Calculated properties

| Compound | Space group | Functional | Result |
|---|---|---|---|
| HfWMoC2 | R3m | PET-MAD-S 1.6 (machine-learned potential) | volume of the unit cell (hexagonal axes) 187.0 Å³; number of formula units Z 3 |
| monoclinic RuSb₄ | C2/c, monoclinic | r²SCAN+rVV10 | cell volume V (Z = 4) 525.2 Å³ |